formula & symmetry & case & theory & remark & result \\
\hline
Zn4B6O13 & I-43m, #217 & C replacing O, site 2a at 0 0 0 & HSE06 & further charges may be stable & transition level above valence band (+4/+3) 0.07 eV; transition level below conduction band (+4/+3) 5.41 eV; transition level above valence band (+3/+2) 1.34 eV; transition level below conduction band (+3/+2) 4.14 eV; transition level above valence band (+2/0) 1.69 eV; transition level below conduction band (+2/0) 3.79 eV \\
Si substituting for Ga at the NiAl(001)/GaAs(001) interface & - & 0.78×10¹⁴ per cm² & r2SCAN & the reference site may not be converged; an idealized interface; this method failed its lab check on Si and Ge & segregation energy (from the interior of GaAs) -0.60 eV \\